Calculated properties

DFT-r2SCAN predicts that tetragonal Sr2CoH5 (P4/nmm) has a unit cell volume of 204.8 Å³ and a number of formula units Z of 2.